DFT results

F₃N₃S₃ [#148]
functional: r2SCAN+rVV10
electric field gradient Vzz at N: 7.37 ×10²¹ V/m²
asymmetry parameter of the electric field gradient at N: 0.35
absolute value of the nuclear quadrupole coupling constant of nitrogen: 3.64 MHz
highest ν_NQR(N): 3.05 MHz
electric field gradient Vzz at S: -24.7 ×10²¹ V/m²
asymmetry parameter of the electric field gradient at S: 0.46

VCoAs [Pnma]
functional: r2SCAN
mean V spin magnetic moment including the spin polarization it induces: 1.85 μB
mean Co spin magnetic moment including the spin polarization it induces: 0.24 μB

Cu₃Ga₈Sc₃ [#71]
functional: r2SCAN
resistivity–mean free path product along the worst axis: 34.1 ×10⁻¹⁶ Ω m²

Al₂Ca₄O₁₁Si₂ [#5], calculated at 300 K
functional: r2SCAN
phonon frequency at 50% of cumulative κ_lat (grain size 100 nm): 108 cm-1
phonon frequency at 90% of cumulative κ_lat (grain size 100 nm): 404 cm-1

BeSe₂Zn [#8], calculated at 300 K
functional: r2SCAN
phonon frequency at 50% of cumulative κ_lat (grain size 100 nm): 71 cm-1
phonon frequency at 90% of cumulative κ_lat (grain size 100 nm): 161 cm-1

Ba₃S₆ScY [#167], calculated at 300 K
functional: r2SCAN+rVV10
median free path ℓ of the phonons that carry heat: 34 nm
v_median of heat-carrying phonons: 2.5 km s⁻¹
median phonon lifetime (heat-carrying modes): 12 ps

Pt₀.₆₁₉W₀.₃₈₁Se₂ [#164], configurationally random alloy
functional: r2SCAN+rVV10
mixing energy: -2.4 meV/atom
interaction parameter of mixing Ω_mix: -0.030 eV per shared site
theoretical density: 8.67 g/cm^3
departure of the cell volume from Vegard's law (positive if larger): 5.2 %

Cs2HgSnI4 [C2/m]
functional: r2SCAN+rVV10
average QTAIM atomic volume of Cs: 38.5 Å³
average QTAIM atomic volume of Hg: 42.3 Å³
average QTAIM atomic volume of Sn: 26.1 Å³
average QTAIM atomic volume of I: 51.9 Å³

Ga₂Se₄Zn [#111], Ga-on-Zn antisite defect (Ga_Zn)
functional: r2SCAN with HSE06 band edges
trap level Et − Ev (0/+1): 2.15 eV
trap depth Ec − Et (0/+1): 0.02 eV

Li₂NpPuS₄ [#10]
functional: r2SCAN
E_form: -1.91 eV/atom

BBrO₃Pb₂ [#150], O self-interstitial (Oᵢ)
functional: r2SCAN with HSE06 band edges
remark: further charges may be stable
ZPL energy for electron capture by the -1 charge state: 2.90 eV
dFC (electron capture, initial charge state -1): 1.59 eV
mean phonon energy ħω for electron capture at q = -1: 41 meV
classical NMP barrier (e⁻ capture, initial charge state -1): 0.27 eV
PL peak position for radiative electron capture by the -1 charge state: 1.31 eV
emission FWHM at 300 K for electron capture in charge state -1: 0.74 eV

I₄K₂Sn [#65]
functional: r2SCAN+rVV10
remark: has imaginary modes
minimum phonon frequency (negative if imaginary): -11 cm-1
phonon cut-off frequency ν_max: 149 cm-1
frequency of the highest longitudinal optical (LO) mode at the Γ point: 149 cm-1

Br₂Mg₂Se [#166]
functional: r2SCAN+rVV10
calculated smallest direct gap: 4.00 eV

Ti6Sn5 [Immm]
functional: r2SCAN
resistivity–mean free path product along the worst axis: 59.1 ×10⁻¹⁶ Ω m²

InTi₂Zn [#123]
functional: r2SCAN
cell volume per atom: 17.4 Å^3/atom

Al₄O₇Sr [#15], Al self-interstitial (Alᵢ)
functional: r2SCAN with HSE06 band edges
remark: further charges may be stable
ZPL energy for hole capture by the +1 charge state: 3.22 eV
structural relaxation energy after a defect of charge +1 captures a hole: 1.72 eV
mean energy of the phonons coupled to hole capture by a centre of charge +1: 55 meV
classical hole capture barrier from the configuration coordinate diagram (initial charge +1): 0.33 eV
PL peak position for radiative hole capture by the +1 charge state: 1.50 eV
full width at half maximum of the emission band at 300 K for hole capture at charge +1: 0.82 eV